Formula & Symmetry & Functional & Remark & Net magnetic moment [μB per formula unit] \\
\hline
BaY2O2 & I4/mmm, tetragonal & DFT (r2SCAN) & the magnetic order is undecided & 0.09 \\
LaCu3O6 & P2_1/c, monoclinic & DFT (r2SCAN) & - & 0.00 \\
HfGeTe4 & Cm, monoclinic & rev-vdW-DF2 & - & 0.00 \\
K3Na3Bi7Te14 & P3m1, trigonal & r2SCAN+rVV10 & - & 0.00 \\
Sc8CoGa2 & C2/m, monoclinic & DFT (r2SCAN) & - & 0.00 \\
TiFe6Al6 & Immm, orthorhombic & DFT (r2SCAN) & - & 11.91 \\
gallium orthoarsenate & C222_1, orthorhombic & DFT (r2SCAN) & - & 0.00 \\
Hg2Sc4N3 & P-3m1 & DFT (r2SCAN) & - & 0.00 \\
La7Fe2Zn & P4/mbm, tetragonal & DFT (PBE) & - & 0.4 \\
KSr3VAs4 & R3m & DFT (PBE) & - & 0.00 \\
Ti2CoSi & F-43m & DFT (PBEsol) & another spin order may be lower & 2.99 \\
Zr3Pd3BeSb2 & P3m1, trigonal & DFT (r2SCAN) & - & 0.00 \\